First-principles data

CuLa2P2O (#12); r²SCAN; G-modulus 43.0 GPa; modulus of elasticity 112 GPa; negative ratio of transverse to axial strain 0.30; ρ 5.75 g/cm3; bulk modulus under hydrostatic loading 89.9 GPa; universal anisotropy factor A_U 0.99
TiFeLaCaO6 (#7); r²SCAN+U; 3d orbital population per Ti atom (occupied states) 1.9; centroid of the occupied Ti 3d PDOS (E_VBM = 0) -3.18 eV; 2p orbital population per O atom (occupied states) 5.0; centroid of the occupied O 2p PDOS (E_VBM = 0) -2.24 eV
Ba4NaP3O (#140); r²SCAN+rVV10; electric field gradient V_zz at Na 1.12 ×10²¹ V/m²; EFG asymmetry parameter η at the Na site 0.00; absolute value of the nuclear quadrupole coupling constant of sodium 2.82 MHz; highest ν_NQR(Na) 1.41 MHz; electric field gradient V_zz at Ba 8.42 ×10²¹ V/m²; EFG asymmetry parameter η at the Ba site 0.88
C4H10Cl4MoO2 (#9); r²SCAN+rVV10; effective mass of holes at 6° to the a-axis 21 mₑ